{"compound": "Ca₂P₂Se₆", "space_group": "R3̄, rhombohedral", "method": "HSE06+D3", "remark": "with a line 94% as strong at 464 cm⁻¹", "HSE06 frequency of the most intense IR mode [cm^-1]": 197}